{"formula": "MgP", "sg": "P42/mnm", "case": "at 600 K", "xc": "r²SCAN", "κ_L ∥ a (within one 100 nm grain) [W/mK]": 3.9, "phonon thermal conductivity in the b direction inside one 100 nm grain [W/mK]": 3.9, "lattice thermal conductivity along the c axis within a single 100 nm grain [W/mK]": 4.5}
{"formula": "CaMnO3", "sg": "R-3", "case": "temperature: 300 K", "xc": "r2SCAN+U", "κ_L ∥ a (within one 100 nm grain) [W/mK]": 6.8, "phonon thermal conductivity in the b direction inside one 100 nm grain [W/mK]": 6.8, "lattice thermal conductivity along the c axis within a single 100 nm grain [W/mK]": 4.9}
{"formula": "type-IV clathrate Si", "case": "temperature: 600 K", "xc": "r²SCAN", "κ_L ∥ a (within one 100 nm grain) [W/mK]": 6.8, "phonon thermal conductivity in the b direction inside one 100 nm grain [W/mK]": 6.8, "lattice thermal conductivity along the c axis within a single 100 nm grain [W/mK]": 7.0}
{"formula": "LiCrW2O8", "sg": "C2/c", "case": "temperature: 300 K", "xc": "r2SCAN+U", "κ_L ∥ a (within one 100 nm grain) [W/mK]": 3.4, "phonon thermal conductivity in the b direction inside one 100 nm grain [W/mK]": 2.7, "lattice thermal conductivity along the c axis within a single 100 nm grain [W/mK]": 5.6}
{"formula": "KBeP3O9", "sg": "P212121", "case": "temperature: 300 K", "xc": "r²SCAN", "lattice thermal conductivity along the c axis within a single 100 nm grain [W/mK]": 0.92}
{"formula": "inverse spinel NiGa2O4", "sg": "Imma", "case": "temperature: 300 K", "xc": "r2SCAN+U", "κ_L ∥ a (within one 100 nm grain) [W/mK]": 13, "phonon thermal conductivity in the b direction inside one 100 nm grain [W/mK]": 14, "lattice thermal conductivity along the c axis within a single 100 nm grain [W/mK]": 13}